Simulation summary

Formula  Symmetry  Functional  Result
La8N4Te3Se3  Pm  DFT-PBEsol  unit cell volume 468.2 Å³; number of formula units Z 1; volume per atom 26.01 Å³
Ag9Li  Pmmm  DFT-PBEsol  volume of the unit cell 164.7 Å³; number of atoms in the cell 10